First-principles data

formula & space group & method & λ$_{dip}$ (reflectance) [nm] & reflectance at the dip [%] \\
\hline
Ba$_2$AgGa$_4$Si$_3$ & P$\bar{4}$m2 & r2SCAN & 550 & 55 \\
ZrTa$_5$ & Cmmm & r2SCAN & 520 & 35 \\
La$_2$Pd$_2$GeSb & P$\bar{6}$m2 & r2SCAN & 550 & 32 \\
SrPdPtP & Imm2 & r2SCAN & 570 & 40 \\
Ba$_2$RuIrGe$_2$ & P$\bar{4}$m2 & r2SCAN+rVV10 & 580 & 34 \\
FePd$_2$Zn & P4/mmm & r2SCAN & 530 & 52 \\
Mg$_6$Rh & Cmcm & r2SCAN & 540 & 67 \\
CuAgZn & Imm2 & r2SCAN & 410 & 31 \\
La$_2$ScPt$_4$Sn$_3$ & P$\bar{4}$m2 & r2SCAN & 430 & 37 \\
ScAg5Zn2 & Amm2 & r2SCAN & 480 & 56 \\
CaCuAgGe2 & I-4m2 & r2SCAN & 650 & 35 \\
Pt2Ga3 & P-3m1 & r2SCAN & 670 & 47 \\